dichromium carbide (Pbcn) | PBEsol+DMFT at 600 K with a fixed double counting, paramagnetic | DMFT-calculated electronic gap of the paramagnet: 0.0 eV | DMFT mass enhancement: 1.53 | Sommerfeld coefficient γ per formula unit from DMFT: 13.0 mJ/(mol K²) | maximum DMFT instantaneous local moment √⟨m_z²⟩: 2.05 μ_B | DMFT long-time local moment along one axis in the paramagnetic state, maximum over sites: 0.48 μ_B
CuMn3 (Pmmn), [001] axis strained uniaxially by -1.5% | PBEsol+DMFT | largest persistent d-electron local moment in the paramagnet: 1.000 μ_B | largest unscreened (instantaneous) d-shell local moment: 2.302 μ_B | effective mass enhancement: 2.087
Sr3RhO6 (R-3) | r2SCAN | energy above the ground-state hull: 45 meV per atom | crystal binding energy relative to isolated atoms: 4.92 eV/atom | density: 4.85 g/cm³
C12H8O4N2 (P-1) | r2SCAN+rVV10 | formation energy per atom: -0.3 eV/atom
ordered ZrSe1.5S1.5 (Pm) | DD-r2SCANH with spin-orbit coupling | theoretical bandgap: 1.4 eV
Mn2EuSb2 (P-3m1) | r2SCAN+rVV10 | bulk resistivity times mean free path along the axis where the product is largest: 438 ×10⁻¹⁶ Ω m² | current spin polarisation P: 97 %
C14H14BrNO5 (P21) | r2SCAN+rVV10 shifted to the HSE06 gap | refractive index for 589 nm light polarised parallel to the b-axis: 1.63 | 589 nm refractive index along an indicatrix axis inclined at 15° to a: 1.72 | refractive index at 589 nm at 11° to the c axis: 1.89
I4/mcm TlSe(211) on P-4m2 AlInAs2(100) [zincblende (110)], fit 3 | r2SCAN+rVV10 | work of separation (WoS): 0.653 J/m² | shortest nearest-neighbour distance across the interface: 2.40 Å | interfacial dipole shift: -0.182 eV
P63/mmc Be(0001) on I-42d ZnCN2(110), fit 2 | r2SCAN+rVV10 | shortest nearest-neighbour distance across the interface: 1.70 Å | interfacial dipole shift: -0.0419 eV
dhcp iron monohydride (P63/mmc) | r2SCAN | average partial charge on iron by Bader partitioning: 0.45 e | average partial charge on hydrogen by Bader partitioning: -0.45 e
Ru4O9 (C2/c), (3 1 -1) face | r2SCAN | work function: 6.4 eV
ordered PbZnSe1.75Te0.25 (P3m1) | BLYP | hole effective mass m_h* harmonically averaged over directions: 1.235 m_e
ordered Sr0.5Ca0.5O (P4/mmm) | PBEsol | energy per atom referenced to the R-3m structure: 24.06 meV per atom
MoCu5O4 (P4/mmm) | r2SCAN | formation energy per atom: -0.7 eV/atom
CoCaSrN2 (C2/m), temperature: 300 K | r2SCAN | wavenumber below which modes carry 50% of the heat in a polycrystal with 100 nm grains: 73 1/cm | wavenumber below which modes carry 90% of the heat in a polycrystal with 100 nm grains: 147 1/cm
Sc2NiPd (P4/mmm) | r2SCAN | bulk resistivity times mean free path along the axis where the product is largest: 8.42 ×10⁻¹⁶ Ω m²